Computed values

Sc$_3$Pd$_2$Ni (P4/mmm, no. 123) | LDA | cell volume V (6 atoms): 97.04 Å³
SnGeSiN$_4$ (P2$_1$/m, no. 11) | PBEsol | unit-cell volume: 182.0 Å³ | number of atoms in the cell: 14 | volume per atom: 13.00 Å³
YMnFeO$_4$ (C2/m, no. 12) | r2SCAN | cell volume (Z = 4): 355.0 Å³
EuPd$_3$B (Pm$\bar{3}$m, no. 221) | HSE06 | volume of the unit cell: 82.21 Å³ | number of atoms in the cell: 5
Sc2S2Se (R-3m) | r²SCAN+D3(BJ) | unit cell volume (hexagonal axes): 334.1 Å³ | number of atoms in the cell: 15
Mn4O5(OH)3 (Pm) | r²SCAN+U | conventional cell volume: 140.1 Å³ | number of formula units Z: 1
ThNi$_2$Al$_3$ (P6/mmm, no. 191) | r2SCAN | unit-cell volume (6 atoms): 98.22 Å³
Ga2Sc3N5 (C2/m) | r2SCAN | unit cell volume: 214.9 Å³ | number of atoms in the cell: 20